| crystal | space group | functional | result |
|---|---|---|---|
| PNbO4 | I41/a | r2SCAN+rVV10 | volume of the conventional unit cell 230.5 Å³; number of atoms in the cell 24 |
| Ga4Al3As3Sb4 | R3m | PET-OMAD-S (machine-learned potential) | unit-cell volume (hexagonal axes) 1101 Å³; number of formula units Z 3 |
| Zr4Au | I4/mmm | SG4 | cell volume V (Z = 2) 211.2 Å³ |
| Cs2CaCu2S4 | C2/m, #12 | HSE06 hybrid DFT | unit-cell volume 476.3 Å³; number of atoms in the cell 18; volume per atom 26.46 Å³ |
| BaY2O2 | I4/mmm, #139 | BLYP | unit cell volume (10 atoms) 293.6 Å³ |
| RbLu2F7 | C2/c, #15 | r2SCAN meta-GGA | volume of the conventional unit cell (40 atoms) 630.0 Å³ |
| Mg2ZrO4 | Pbam, #55 | rigid-ion Morse (force field) | cell volume V (14 atoms) 162.6 Å³ |
| Sc2CS | P63/mmc | r2SCAN meta-GGA | unit cell volume 122.8 Å³; number of formula units Z 2; volume per atom 15.35 Å³ |
| Ag | Fm-3m, #225 | DFT (PBE) | conventional cell volume (4 atoms) 71.19 Å³ |
| ZrSe2 | R-3m | DFT-LDA | volume of the unit cell (hexagonal axes) 218.1 Å³; number of formula units Z 3 |
| CuGaGeTe4 | I-4, #82 | HSE06 hybrid DFT | volume of the unit cell 415.4 Å³; number of formula units Z 2; volume per atom 29.67 Å³ |
| CuZnHgBTe4 | I-4, #82 | DFT (PBEsol) | unit cell volume 411.4 Å³; number of atoms in the cell 16; volume per atom 25.71 Å³ |